{"compound": "CuPt-ordered GaAlAs₂", "system": "point defect Alᵢ", "method": "HSE06", "remark": "further charges may be stable", "charge-state transition level (+1/0) referenced to the VBM [eV]": 1.70, "donor ionization energy (+1/0) [eV]": 0.01}
{"compound": "Mg2GeSe4", "space_group": "Pnma", "system": "Li on Mg's site, site 4c at 0.23 0.25 0.5", "method": "r²SCAN with HSE06 band edges", "charge-state transition level (+1/0) referenced to the VBM [eV]": 0.33, "donor ionization energy (+1/0) [eV]": 2.10, "acceptor ionization energy (0/−1) [eV]": 0.40, "charge-state transition level (0/−1) under the CBM [eV]": 2.03}
{"compound": "Cd2GeP4", "space_group": "Pnma", "system": "S on P's site, site 4c at 0.1 0.25 0.96", "method": "DD-RSH-CAM", "charge-state transition level (+1/0) referenced to the VBM [eV]": 1.24, "donor ionization energy (+1/0) [eV]": 0.02}
{"compound": "PdSO₄ (palladous sulfate)", "space_group": "#15", "system": "point defect Cl_O, 8f lattice site located at 0.01, 0.22, 0.09", "method": "DD-RSH-CAM", "charge-state transition level (+1/0) referenced to the VBM [eV]": 3.43, "donor ionization energy (+1/0) [eV]": 2.22, "acceptor ionization energy (0/−1) [eV]": 3.73, "charge-state transition level (0/−1) under the CBM [eV]": 1.91}
{"compound": "Sr₂P₆O₁₇", "space_group": "#4", "system": "point defect Y_Sr, site at 0.19 0 0.38, multiplicity 2, Wyckoff letter a", "method": "HSE06", "charge-state transition level (+1/−1) referenced to the VBM [eV]": 4.98, "charge-state transition level (+1/−1) under the CBM [eV]": 2.51}
{"compound": "monoclinic hafnium dioxide", "system": "S_O-V_O complex", "method": "HSE06", "remark": "a level of S_O–v_O may be missing", "charge-state transition level (0/−2) referenced to the VBM [eV]": 5.35, "charge-state transition level (0/−2) under the CBM [eV]": 0.33}
{"compound": "β-tantalum oxide nitride", "system": "point defect V_Ta", "method": "r²SCAN with HSE06 band edges", "charge-state transition level (+3/+1) referenced to the VBM [eV]": 1.39, "charge-state transition level (+3/+1) under the CBM [eV]": 1.73, "charge-state transition level (+1/−4) referenced to the VBM [eV]": 1.96, "charge-state transition level (+1/−4) under the CBM [eV]": 1.16, "charge-state transition level (−4/−5) referenced to the VBM [eV]": 2.02, "charge-state transition level (−4/−5) under the CBM [eV]": 1.10}
{"compound": "praseodymium indate perovskite", "system": "point defect Mg_Pr", "method": "DD-RSH-CAM", "remark": "4f levels left out", "charge-state transition level (+1/−1) referenced to the VBM [eV]": 1.48, "charge-state transition level (+1/−1) under the CBM [eV]": 3.77}
{"compound": "monoclinic ZrO2", "space_group": "P21/c", "system": "Ca on Zr's site next to Si on Zr's site", "method": "PBE0", "remark": "some electrons of Ca_Zr–Si_Zr(-3) may be the host's own", "charge-state transition level (−2/−3) referenced to the VBM [eV]": 5.53}
{"compound": "LiNbO3-type ZnTiO3", "space_group": "R3c", "system": "Ti vacancy", "method": "r²SCAN with HSE06 band edges", "charge-state transition level (+1/−4) referenced to the VBM [eV]": 1.57, "charge-state transition level (+1/−4) under the CBM [eV]": 3.00}
{"compound": "RbOH·H2O", "space_group": "Cmc21", "system": "F on O's site, site 4a at 0 0.16 0.49", "method": "r²SCAN with HSE06 band edges", "charge-state transition level (+1/−1) referenced to the VBM [eV]": 3.99, "charge-state transition level (+1/−1) under the CBM [eV]": 2.15}
{"compound": "CuNb13O33", "space_group": "C2/m", "system": "Dy on Cu's site", "method": "HSE06", "remark": "further charges may be stable; By its imaginary polar vibration the perfect crystal would distort at 0 K, and these numbers are for the undistorted form; 4f levels left out", "charge-state transition level (+2/+1) referenced to the VBM [eV]": 1.97, "charge-state transition level (+2/+1) under the CBM [eV]": 0.00, "charge-state transition level (+1/0) referenced to the VBM [eV]": 1.97, "donor ionization energy (+1/0) [eV]": 0.00}
{"compound": "wurtzite zinc monoxide", "system": "Cu_Zn-Ga_Zn complex", "method": "PBE0", "charge-state transition level (+1/0) referenced to the VBM [eV]": 2.66}
{"compound": "MgZn₂Te₃", "space_group": "#9", "system": "point defect Tm_Zn, site at 0.0 0.25 0.5, multiplicity 4, Wyckoff letter a", "method": "r²SCAN+rVV10 with HSE06 band edges", "remark": "4f levels left out", "charge-state transition level (+1/−1) referenced to the VBM [eV]": 2.00, "charge-state transition level (+1/−1) under the CBM [eV]": 0.59}
{"compound": "Ba(AsF₆)₂ (barium hexafluoroarsenate)", "space_group": "#1", "system": "point defect Hᵢ", "method": "DD-RSH-CAM", "charge-state transition level (+1/−1) referenced to the VBM [eV]": 8.77, "charge-state transition level (+1/−1) under the CBM [eV]": 4.30}
{"compound": "beta-Ga2O3", "space_group": "C2/m", "system": "Hf on Ga's site next to Mg on Ga's site", "method": "PBE0", "charge-state transition level (+1/0) referenced to the VBM [eV]": 0.86}
{"compound": "HfZrO4", "space_group": "Pc", "system": "W on Hf's site next to a vacancy of Zr, an ordered alloy", "method": "PBE0", "remark": "the host may rearrange around W_Hf–v_Zr(+1); a level of W_Hf–v_Zr may be missing", "charge-state transition level (+1/0) referenced to the VBM [eV]": 1.93}
{"compound": "LiMg₂RuH₇", "space_group": "#194", "system": "point defect Mg_Ru", "method": "r²SCAN with HSE06 band edges", "charge-state transition level (+2/0) referenced to the VBM [eV]": 2.75, "charge-state transition level (+2/0) under the CBM [eV]": 1.80}
{"compound": "Ba2ZnSi2O7", "space_group": "C2/c", "system": "Si on Zn's site", "method": "r²SCAN with HSE06 band edges", "remark": "further charges may be stable", "charge-state transition level (+2/0) referenced to the VBM [eV]": 4.68, "charge-state transition level (+2/0) under the CBM [eV]": 1.24}
{"compound": "K₂Zr(BO₃)₂", "space_group": "#166", "system": "point defect Si_B", "method": "r²SCAN with HSE06 band edges", "remark": "further charges may be stable", "charge-state transition level (+1/−1) referenced to the VBM [eV]": 3.12, "charge-state transition level (+1/−1) under the CBM [eV]": 2.17}
{"compound": "SrGa₂O₄ (strontium gallate)", "space_group": "#14", "system": "point defect Si_Ga, site multiplicity 4, Wyckoff letter e, coordinates 0.22 0.56 0.37", "method": "DD-RSH-CAM", "remark": "further charges may be stable", "charge-state transition level (+1/0) referenced to the VBM [eV]": 6.88, "donor ionization energy (+1/0) [eV]": 0.05}
{"compound": "BeCdSi2P4", "space_group": "I-4", "system": "Cr on Cd's site", "method": "r²SCAN with HSE06 band edges", "charge-state transition level (+2/+1) referenced to the VBM [eV]": 0.11, "charge-state transition level (+2/+1) under the CBM [eV]": 1.95, "charge-state transition level (+1/0) referenced to the VBM [eV]": 0.71, "donor ionization energy (+1/0) [eV]": 1.34, "acceptor ionization energy (0/−1) [eV]": 1.39, "charge-state transition level (0/−1) under the CBM [eV]": 0.67}
{"compound": "Ca₂SnO₄ (dicalcium stannate)", "space_group": "#74", "system": "point defect Li_Ca, site multiplicity 4, Wyckoff letter e, coordinates 0 0.25 0.61", "method": "DD-RSH-CAM", "remark": "further charges may be stable", "acceptor ionization energy (0/−1) [eV]": 2.15, "charge-state transition level (0/−1) under the CBM [eV]": 3.33}
{"compound": "Al3O3N", "space_group": "R-3m", "system": "interstitial N", "method": "r²SCAN with HSE06 band edges", "remark": "further charges may be stable", "acceptor ionization energy (0/−1) [eV]": 3.34, "charge-state transition level (0/−1) under the CBM [eV]": 2.52, "charge-state transition level (−1/−3) referenced to the VBM [eV]": 3.51, "charge-state transition level (−1/−3) under the CBM [eV]": 2.35}